Simulation summary

1. Ag1 As1 Ba1 Sr1 (#216): PBEsol extinction coefficient at 193 nm 1.658, birefringence (extraordinary less ordinary index) 0.000